First-principles data

r²SCAN run on orthorhombic ordered ScGa₁.₅Al₁.₅ (space group Pmmm) finished: imaginary part of the interband dielectric function at 0.5 eV = 19, imaginary part of the interband dielectric function at 0.75 eV = 12, imaginary part of the interband dielectric function at 1 eV = 15, imaginary part of the interband dielectric function at 1.25 eV = 16, imaginary part of the interband dielectric function at 1.5 eV = 23, imaginary part of the interband dielectric function at 2 eV = 40